Computed values

formula & symmetry & system & theory & remark & result \\
\hline
Ga2Ir2La & P4/nmm, no. 129 & - & r²SCAN & - & reflectivity (450 nm) 55 %; reflectivity (550 nm) 54 %; reflectivity (633 nm) 55 %; reflectivity (650 nm) 56 % \\
Y5N(11-20) & R-3m, no. 166 & 3.5 Å film & HSE & doubtful: it includes the strain energy of another functional's geometry & surface energy σ 1.1 J m⁻² \\
Cd2HgS3 & Cc, no. 9 & interstitial Cd (Cd_i) & HSE & further charges may be stable & (+1/+2) charge transition level above the VBM 1.48 eV; (+1/+2) charge transition level below the CBM 0.05 eV; (0/+1) charge transition level above the VBM 1.51 eV; (0/+1) charge transition level below the CBM 0.01 eV \\
LiMgInF6 & P42nm & - & r²SCAN & - & magnitude of e²qQ/h at the Mg site 2.93 MHz; highest nuclear quadrupole resonance frequency of magnesium 0.853 MHz; principal EFG component V_zz at the In site 4.86 ×10²¹ V/m²; In-site field-gradient asymmetry parameter 0.75; magnitude of e²qQ/h at the In site 90.7 MHz; highest nuclear quadrupole resonance frequency of indium 14.4 MHz \\
ordered Rb0.5K0.5FeI4 & C2/m, no. 12 & - & r²SCAN+U+rVV10 & - & conduction-band effective mass 23.00 m0 \\
Ir5Ni2Y2 & R-3m, no. 166 & - & r²SCAN & - & shear modulus G 84.0 GPa; E-modulus 224 GPa; Poisson ratio 0.33; mass density 14.2 g/cm^3; modulus of hydrostatic compression 221 GPa; Ranganathan–Ostoja-Starzewski anisotropy index 0.31 \\
AlBaLiAs2 & C2/m, no. 12 & - & r²SCAN & - & formation energy relative to the convex hull 19 meV/atom; cohesion energy 3.63 eV atom⁻¹; mass density 4.41 g/cm^3 \\
Sc3Ge4 & Cmcm & - & r²SCAN & - & shortest Ge–Ge bond length 2.54 Å; minimum Sc–Ge interatomic distance 2.72 Å \\
Ba2CeYO5 & Cmc21 & - & r²SCAN+U & - & average atomic basin volume of barium from Bader analysis 24.0 Å^3; average atomic basin volume of cerium from Bader analysis 19.2 Å^3; average atomic basin volume of yttrium from Bader analysis 13.1 Å^3; average atomic basin volume of oxygen from Bader analysis 16.0 Å^3 \\
Al2Zn3S6 & R3, no. 146 & - & r²SCAN & - & in-plane electron effective mass m*_ab 0.25 m0; electron m* (∥ c) 0.26 m0 \\
AgAlS2 & R-3m & - & r²SCAN & - & bulk elastic modulus 78 GPa \\
Al2InP3 & P3m1, no. 156 & at 2 GPa & GGA-PBEsol & - & lowest zone-centre optic mode frequency (negative when imaginary) 58.89 cm-1; Tr(κ_L)/3 at room temperature 28.95 W/(m·K); phonon thermal conductivity perpendicular to the c-axis at room temperature 34.37 W/(m·K); lattice thermal conductivity κ_L along c at room temperature 18.11 W/(m·K); directionally averaged lattice thermal conductivity at room temperature without isotope scattering 29.01 W/(m·K) \\